Task: estimate the r2SCAN+U result for Cs3Mo4O4(PO4)3 (space group #1).
Answer: electron mass (along a) 4.2 m_e and electron mass (normal to the ab plane) 15 m_e

Q: What does r2SCAN+rVV10 give for C8H12N2O6 (space group #4)?
A: The electron mass (at 6° from c) is 1.9 m_e, the electron mass (along b) is 3.4 m_e and the electron mass (at 6° from the normal to the bc plane) is 22 m_e.

Task: estimate the DFT (r2SCAN) result for FrLiCm2O4 (space group #63).
Answer: electron mass (along a) 0.40 m_e, electron mass (along c) 1.2 m_e and electron mass (along b) 1.5 m_e

Q: What does r2SCAN+rVV10 give for CuAlP2S6 (space group R3)?
A: The electron mass (in the ab plane) is 0.26 m_e and the electron mass (along c) is 1.7 m_e.

Task: estimate the DFT (r2SCAN) result for RuAsSe (space group P21/c).
Answer: electron mass (at 9° from [101]) 0.81 m_e, electron mass (at 8° from [10−1]) 2.5 m_e and electron mass (along b) 3.7 m_e

Q: What does r2SCAN+U+rVV10 give for RbNaCoBr4 (space group #11)?
A: The electron mass (at 3° from c) is 16 m_e.

Q: What does r2SCAN+U give for CsAcW2O7 (space group #123)?
A: The electron mass (in the ab plane) is 1.5 m_e and the electron mass (along c) is 10 m_e.

Q: What does r2SCAN+rVV10 give for Y2Se2S (space group #71)?
A: The electron mass (along a) is 0.26 m_e, the electron mass (along c) is 0.45 m_e and the electron mass (along b) is 1.8 m_e.

Task: estimate the DFT (r2SCAN) result for K2UO2F4 (space group #12).
Answer: electron mass (along c) 26 m_e

Q: What does r2SCAN+rVV10 give for Ba2NBr (space group #160)?
A: The electron mass (in the ab plane) is 0.65 m_e and the electron mass (along c) is 0.88 m_e.

Task: estimate the DFT (r2SCAN) result for NaPrCr2O8 (space group #119).
Answer: electron mass (in the ab plane) 1.2 m_e and electron mass (along c) 1.3 m_e

Q: What does DFT (r2SCAN) give for Ca4ZrTi3Ge4O20 (space group #2)?
A: The electron mass (at 5° from [1−1−1]) is 1.2 m_e, the electron mass (at 10° from [11−1]) is 2.1 m_e and the electron mass (at 20° from [101]) is 3.6 m_e.

Q: What does DFT (r2SCAN) give for Na2Cu(OH)4 (space group Pna21)?
A: The electron mass (along a) is 11 m_e, the electron mass (along b) is 12 m_e and the electron mass (along c) is 20 m_e.

Q: What does r2SCAN+rVV10 give for C17H10BrNO4 (space group #4)?
A: The electron mass (along b) is 9.4 m_e and the electron mass (at 11° from the normal to the bc plane) is 25 m_e.

Q: What does r2SCAN+U+rVV10 give for Cs3AgCo2Cl8 (space group #164)?
A: The electron mass (in the ab plane) is 7.0 m_e and the electron mass (along c) is 12 m_e.

Q: What does DFT (r2SCAN) give for Cu3NbSeS3 (space group R3m)?
A: The electron mass (in the ab plane) is 1.3 m_e and the electron mass (along c) is 1.1 m_e.